First-principles data

Y3AlN2 (P63/mmc) / G0W0 from r²SCAN / lifetime of electrons at 2 eV by G0W0: 4.9 fs / inelastic mean free path of electrons at 2 eV by G0W0: 2.2 nm / inelastic mean free path of electrons at 5 eV by G0W0: 0.6 nm
monoclinic Ag₂Au₂In (C2/c) / G0W0 from r²SCAN / lifetime of electrons at 2 eV by G0W0: 16.7 fs / inelastic mean free path of electrons at 2 eV by G0W0: 19.4 nm / inelastic mean free path of electrons at 5 eV by G0W0: 4.02 nm / lifetime of holes at 2 eV by G0W0: 16.6 fs / inelastic mean free path of holes at 2 eV by G0W0: 15.3 nm
cubic MnCo₃ (Fm-3m), start: r²SCAN / G0W0 from r²SCAN / lifetime of electrons at 2 eV by G0W0: 3.8 fs / inelastic mean free path of electrons at 2 eV by G0W0: 1.3 nm / lifetime of holes at 2 eV by G0W0: 5.5 fs / inelastic mean free path of holes at 2 eV by G0W0: 1.1 nm / inelastic mean free path of electrons at 5 eV by G0W0: 1.1 nm / ratio of majority to minority electrons' paths at 2 eV by G0W0: 25.5
orthorhombic YMgSeS (Cmcm), start: r²SCAN / G0W0 from r²SCAN / lifetime of electrons at 2 eV by G0W0: 3.5 fs / inelastic mean free path of electrons at 2 eV by G0W0: 1.3 nm / inelastic mean free path of electrons at 5 eV by G0W0: 0.6 nm